Simulation summary

* hexagonal Cu<sub>2</sub>Co (P-62m): vdW-DF-cx (remark: another spin order may be lower) total spin moment per formula unit 1.55 μB